Simulation summary

[HSE06 hybrid DFT] tetragonal tantalum oxyphosphate (space group No. 85): calculated Eg = 5.5 eV
[r2SCAN meta-GGA] orthorhombic CaLaSi₃ (space group No. 63): wavelength of the reflectance dip = 480 nm, reflectivity at the dip = 37 %
[r2SCAN meta-GGA] B2 ScCu (space group No. 221): average energy of a set of vacancies = 1.55 eV
[TASK] cubic LiTiPtGa (space group No. 216): directional harmonic mean hole mass ⟨1/mh*⟩⁻¹ = 0.892 m_e, median energy of optical excitations = 3.137 eV
[DFT (PBEsol)] Fe5SiAs (space group P4/mmm): lowest ω_opt(Γ) (< 0 if imaginary) = 101.9 cm⁻¹
[r2SCAN meta-GGA] orthorhombic perovskite calcium hafnate, at T = 300 K: frequency at 50% cumulative lattice thermal conductivity for 100 nm grains = 82 cm⁻¹, frequency at 90% cumulative lattice thermal conductivity for 100 nm grains = 326 cm⁻¹
[r2SCAN+rVV10] NaCaAcCl6 (space group P-31c): NN Ca–Cl separation = 2.73 Å, NN Na–Cl separation = 2.85 Å, NN Ac–Cl separation = 2.89 Å
[DFT (PBEsol)] monoclinic Nb₂Ni₇ (space group No. 12): density of states within about 0.2 eV of the Fermi energy = 0.762 states/eV per atom
[r2SCAN+rVV10] sulvanite-type copper tantalum telluride, elements: metals (remark: another defect is cheaper): formation energy of the most stable exchange antisite pair = 3.00 eV
[r2SCAN+SOC] cubic BaAu₂F₁₂ (space group No. 215): valence-band spin-splitting energy = 6 meV, spin splitting ΔCB = 0.00 meV
[r2SCAN+U] monoclinic vanadium(II) phosphate (space group No. 14): volume dependence of the magnetic moment, ∂ln m/∂ln V = 0.13, B = 47.3 GPa
[DFT (PBEsol)] cubic niobium-tin, W_{Sn}, substitution level 1/8: ΔE_sub = 0.3 eV